DFT results

La2IrI2 (space group R-3m, #166) by r2SCAN => magnetic moment 0.00 μB per formula unit
SrCa3O4 (space group Pm-3m, #221) by r2SCAN0 => total magnetic moment 0.00 μB/formula unit
W2C (space group P4/nmm, #129) by vdW-DF-cx => net magnetic moment 0.00 μB per formula unit
Ti3AlN (space group Pm-3m) by r2SCAN => magnetic moment 0.00 μB per formula unit